Simulation summary

DFT (r2SCAN) gives RbSbO3 (Pn-3) a density of 5.48 g/cm³, an energy above competing phases of -47 meV/atom and a cohesive energy of 4.10 eV/atom.